Computed values

formula & symmetry & case & method & remark & result \\
\hline
eta-MgZn2 & #194 & - & RPBE & relaxed again to a volume 8% larger than its try's & RPBE adsorption energy of C 3.51 eV \\
Pt2Zn5Al(112) surface & #123 & slab: large & RPBE & - & RPBE adsorption energy of C 3.61 eV; RPBE adsorption energy of O -0.31 eV; RPBE adsorption energy difference E_ads(C) − E_ads(O) 3.92 eV \\